Computed values

monoclinic Sr2SnBiP (P21/m, #11) | r²SCAN+rVV10 | m*_DOS (electrons) 0.23 m0 | effective conduction band density of states (300 K) 2.7e+18 cm⁻³ | energy separation between the two lowest conduction bands 0.81 eV | hole eff. mass 1.2 m0 | density of states effective mass of holes 1.8 m0 | 300 K effective density of valence-band states NV 5.9e+19 cm⁻³
tetragonal Rb2MgZnF6 (P4/mmm, #123) | r2SCAN | m*_DOS (electrons) 0.53 m0 | effective conduction band density of states (300 K) 9.8e+18 cm⁻³ | energy separation between the two lowest conduction bands 3.60 eV | hole eff. mass 2.2 m0 | density of states effective mass of holes 3.6 m0 | 300 K effective density of valence-band states NV 1.7e+20 cm⁻³
orthorhombic YAsS3 (Ama2, #40) | r²SCAN+rVV10 | m*_DOS (electrons) 0.56 m0 | effective conduction band density of states (300 K) 1e+19 cm⁻³ | energy separation between the two lowest conduction bands 0.12 eV | hole eff. mass 0.62 m0 | density of states effective mass of holes 0.61 m0 | 300 K effective density of valence-band states NV 1.2e+19 cm⁻³
triclinic C24H24N2O2 (P-1, #2) | r²SCAN+rVV10 | m*_DOS (electrons) 8.2 m0 | effective conduction band density of states (300 K) 5.8e+20 cm⁻³ | energy separation between the two lowest conduction bands 0.89 eV | hole eff. mass 4.6 m0 | density of states effective mass of holes 4.3 m0 | 300 K effective density of valence-band states NV 2.2e+20 cm⁻³
monoclinic Y2AmF8 (C2/m, #12) | r2SCAN | m*_DOS (electrons) 0.39 m0 | effective conduction band density of states (300 K) 6.1e+18 cm⁻³ | spacing of the two lowest conduction bands in the spin channel of the CBM 0.78 eV | energy of the opposite-spin conduction band minimum above the CBM 0.26 eV | density of states effective mass of holes 41 m0 | 300 K effective density of valence-band states NV 6.6e+21 cm⁻³
monoclinic Cu12Mo3O16(SO4)5 (Pm, #6) | r2SCAN | m*_DOS (electrons) 3.3 m0 | effective conduction band density of states (300 K) 1.5e+20 cm⁻³ | spacing of the two lowest conduction bands in the spin channel of the CBM 0.49 eV | energy of the opposite-spin conduction band minimum above the CBM 0.61 eV | hole eff. mass 3.7 m0 | density of states effective mass of holes 4.4 m0
tetragonal K3CdBr5 (I4/mcm, #140) | r²SCAN+rVV10 | m*_DOS (electrons) 0.46 m0 | effective conduction band density of states (300 K) 7.7e+18 cm⁻³ | energy separation between the two lowest conduction bands 1.07 eV | hole eff. mass 3.8 m0 | density of states effective mass of holes 3.0 m0 | 300 K effective density of valence-band states NV 1.3e+20 cm⁻³
orthorhombic KYTiO4 (Pbcm, #57) | r2SCAN | m*_DOS (electrons) 2.1 m0 | effective conduction band density of states (300 K) 7.5e+19 cm⁻³ | energy separation between the two lowest conduction bands 0.01 eV | hole eff. mass 2.9 m0 | density of states effective mass of holes 4.1 m0 | 300 K effective density of valence-band states NV 2.1e+20 cm⁻³
tetragonal InAsO4 (indium orthoarsenate) (I41/a, #88) | r2SCAN | m*_DOS (electrons) 0.23 m0 | effective conduction band density of states (300 K) 2.9e+18 cm⁻³ | energy separation between the two lowest conduction bands 3.96 eV | hole eff. mass 4.3 m0 | density of states effective mass of holes 15 m0 | 300 K effective density of valence-band states NV 1.4e+21 cm⁻³
monoclinic KBaBP2O8 (Cc, #9) | r2SCAN | m*_DOS (electrons) 0.57 m0 | effective conduction band density of states (300 K) 1.1e+19 cm⁻³ | energy separation between the two lowest conduction bands 1.07 eV | hole eff. mass 47 m0 | density of states effective mass of holes 27 m0 | 300 K effective density of valence-band states NV 3.6e+21 cm⁻³
BaGd2PdO5 (P4/mbm) | r2SCAN | m*_DOS (electrons) 5.7 m0 | effective conduction band density of states (300 K) 3.4e+20 cm⁻³ | spacing of the two lowest conduction bands in the spin channel of the CBM 0.02 eV | hole eff. mass 3.2 m0 | density of states effective mass of holes 5.7 m0 | 300 K effective density of valence-band states NV 3.4e+20 cm⁻³
Li2Ta4O11 (R-3c) | r2SCAN | m*_DOS (electrons) 3.5 m0 | effective conduction band density of states (300 K) 1.6e+20 cm⁻³ | energy separation between the two lowest conduction bands 0.12 eV | hole eff. mass 2.9 m0 | density of states effective mass of holes 4.7 m0 | 300 K effective density of valence-band states NV 2.5e+20 cm⁻³
triclinic RbKSnS3 (P-1, #2) | r²SCAN+rVV10 | m*_DOS (electrons) 0.48 m0 | effective conduction band density of states (300 K) 8.3e+18 cm⁻³ | energy separation between the two lowest conduction bands 0.33 eV | hole eff. mass 3.1 m0 | density of states effective mass of holes 7.2 m0 | 300 K effective density of valence-band states NV 4.8e+20 cm⁻³
triclinic C10H8F3LiN4O (P-1, #2) | r²SCAN+rVV10 | m*_DOS (electrons) 14 m0 | effective conduction band density of states (300 K) 1.3e+21 cm⁻³ | energy separation between the two lowest conduction bands 0.02 eV | hole eff. mass 9.8 m0 | density of states effective mass of holes 8.1 m0 | 300 K effective density of valence-band states NV 5.8e+20 cm⁻³
tetragonal RbK2AsO4 (I-42m, #121) | r2SCAN | m*_DOS (electrons) 0.46 m0 | effective conduction band density of states (300 K) 7.8e+18 cm⁻³ | energy separation between the two lowest conduction bands 3.13 eV | hole eff. mass 8.3 m0 | density of states effective mass of holes 14 m0 | 300 K effective density of valence-band states NV 1.3e+21 cm⁻³
orthorhombic Cs2FeTiS4 (Fddd, #70) | r²SCAN+rVV10 | m*_DOS (electrons) 5.9 m0 | effective conduction band density of states (300 K) 3.6e+20 cm⁻³ | spacing of the two lowest conduction bands in the spin channel of the CBM 0.16 eV | hole eff. mass 4.8 m0 | density of states effective mass of holes 7.7 m0 | 300 K effective density of valence-band states NV 5.3e+20 cm⁻³
Na3Y3HfS8 (R-3m) | r2SCAN | m*_DOS (electrons) 0.74 m0 | effective conduction band density of states (300 K) 1.6e+19 cm⁻³ | energy separation between the two lowest conduction bands 0.17 eV | hole eff. mass 1.0 m0 | density of states effective mass of holes 2.4 m0 | 300 K effective density of valence-band states NV 9.3e+19 cm⁻³
monoclinic K2Pu2ZrSe6 (C2/m, #12) | r²SCAN+rVV10 | m*_DOS (electrons) 3.1 m0 | effective conduction band density of states (300 K) 1.4e+20 cm⁻³ | spacing of the two lowest conduction bands in the spin channel of the CBM 0.03 eV | energy of the opposite-spin conduction band minimum above the CBM 0.47 eV | hole eff. mass 0.62 m0 | density of states effective mass of holes 0.73 m0
monoclinic CuIrS2 (P21/m, #11) | r2SCAN | m*_DOS (electrons) 1.2 m0 | effective conduction band density of states (300 K) 3.2e+19 cm⁻³ | energy separation between the two lowest conduction bands 0.52 eV | hole eff. mass 0.87 m0 | density of states effective mass of holes 3.3 m0 | 300 K effective density of valence-band states NV 1.5e+20 cm⁻³
LiPbLaSe3 (P21/m) | r²SCAN+rVV10 | m*_DOS (electrons) 2.0 m0 | effective conduction band density of states (300 K) 7e+19 cm⁻³ | energy separation between the two lowest conduction bands 0.16 eV | hole eff. mass 0.57 m0 | density of states effective mass of holes 0.98 m0 | 300 K effective density of valence-band states NV 2.4e+19 cm⁻³
orthorhombic KLiWO4·H2O (Pbca, #61) | r2SCAN | m*_DOS (electrons) 9.5 m0 | effective conduction band density of states (300 K) 7.3e+20 cm⁻³ | energy separation between the two lowest conduction bands 0.00 eV | hole eff. mass 12 m0 | density of states effective mass of holes 10 m0 | 300 K effective density of valence-band states NV 8.2e+20 cm⁻³
tetragonal Sr2CoSbO6 (I4/mmm, #139) | r²SCAN+U | m*_DOS (electrons) 10 m0 | effective conduction band density of states (300 K) 8.2e+20 cm⁻³ | spacing of the two lowest conduction bands in the spin channel of the CBM 0.00 eV | hole eff. mass 1.1 m0 | density of states effective mass of holes 2.7 m0 | 300 K effective density of valence-band states NV 1.1e+20 cm⁻³
triclinic C32H34N4O10 (P-1, #2) | r²SCAN+rVV10 | m*_DOS (electrons) 7.7 m0 | effective conduction band density of states (300 K) 5.4e+20 cm⁻³ | energy separation between the two lowest conduction bands 1.28 eV | hole eff. mass 22 m0 | density of states effective mass of holes 13 m0 | 300 K effective density of valence-band states NV 1.1e+21 cm⁻³
orthorhombic MgTe2F10 (Ibam, #72) | r²SCAN+rVV10 | m*_DOS (electrons) 1.6 m0 | effective conduction band density of states (300 K) 4.9e+19 cm⁻³ | energy separation between the two lowest conduction bands 0.05 eV | hole eff. mass 5.2 m0 | density of states effective mass of holes 8.0 m0 | 300 K effective density of valence-band states NV 5.6e+20 cm⁻³